Calculated properties

Within r2SCAN, MgCdTe2 (space group P-4m2) is found to have an aa component of the lattice thermal conductivity tensor at room temperature (BTE with r2SCAN force constants) of 6.21 W/m-K, a b-axis κl at room temperature obtained by solving the BTE with the r²SCAN functional of 6.21 W/m-K, a lattice thermal conductivity κL in the c direction at room temperature from the phonon BTE with the r2SCAN functional of 5.35 W/m-K, a phonon mean free path at which the normalized cumulative κL reaches 0.5 (BTE with r2SCAN, T = 300 K) of 108.5 nm, a mean κ_lat at room temperature with no phonon–isotope scattering (r2SCAN phonon BTE) of 6.07 W/m-K and a four-phonon (4ph) share of scattering among the phonons responsible for heat transport at room temperature from the Peierls–Boltzmann equation in r2SCAN of 21.9 %. Within r2SCAN, MgTeO4 (space group P2/c, monoclinic) is found to have an aa component of the lattice thermal conductivity tensor at room temperature (BTE with r2SCAN force constants) of 11.56 W/m-K, a b-axis κl at room temperature obtained by solving the BTE with the r²SCAN functional of 10.30 W/m-K, a lattice thermal conductivity κL in the c direction at room temperature from the phonon BTE with the r2SCAN functional of 15.69 W/m-K, a phonon mean free path at which the normalized cumulative κL reaches 0.5 (BTE with r2SCAN, T = 300 K) of 58.6 nm, a mean κ_lat at room temperature with no phonon–isotope scattering (r2SCAN phonon BTE) of 12.90 W/m-K and a four-phonon (4ph) share of scattering among the phonons responsible for heat transport at room temperature from the Peierls–Boltzmann equation in r2SCAN of 2.9 %. Within r2SCAN, Al2SnTe (space group I-42d, tetragonal) is found to have an aa component of the lattice thermal conductivity tensor at room temperature (BTE with r2SCAN force constants) of 19.31 W/m-K, a b-axis κl at room temperature obtained by solving the BTE with the r²SCAN functional of 19.31 W/m-K, a lattice thermal conductivity κL in the c direction at room temperature from the phonon BTE with the r2SCAN functional of 16.68 W/m-K, a phonon mean free path at which the normalized cumulative κL reaches 0.5 (BTE with r2SCAN, T = 300 K) of 254.7 nm, a mean κ_lat at room temperature with no phonon–isotope scattering (r2SCAN phonon BTE) of 19.61 W/m-K and a four-phonon (4ph) share of scattering among the phonons responsible for heat transport at room temperature from the Peierls–Boltzmann equation in r2SCAN of 13.1 %. Within r2SCAN, Cu3In2GaTe6 (space group C2, monoclinic) is found to have an aa component of the lattice thermal conductivity tensor at room temperature (BTE with r2SCAN force constants) of 6.41 W/m-K, a b-axis κl at room temperature obtained by solving the BTE with the r²SCAN functional of 6.39 W/m-K, a lattice thermal conductivity κL in the c direction at room temperature from the phonon BTE with the r2SCAN functional of 6.88 W/m-K, a phonon mean free path at which the normalized cumulative κL reaches 0.5 (BTE with r2SCAN, T = 300 K) of 170.3 nm, a mean κ_lat at room temperature with no phonon–isotope scattering (r2SCAN phonon BTE) of 6.64 W/m-K and a four-phonon (4ph) share of scattering among the phonons responsible for heat transport at room temperature from the Peierls–Boltzmann equation in r2SCAN of 14.6 %.